First-principles data

When p-type carriers in CaK4O12U3 (Im-3m) is calculated with r2SCAN + SOC, the maximum power factor divided by relaxation time at 300 K is 11 ×10¹⁰ W/(m K² s), the maximum power factor divided by relaxation time at 600 K is 24 ×10¹⁰ W/(m K² s) and the maximum power factor divided by relaxation time at 900 K is 28 ×10¹⁰ W/(m K² s).

When an indium-for-gallium substitution (In(Ga)) in wurtzite gallium(III) nitride (P6_3mc) (in the growth regime where the defect forms most readily) is calculated with r2SCAN with HSE06 band edges, the formation energy ΔEf with the Fermi level at the center of the bandgap is 1.31 eV.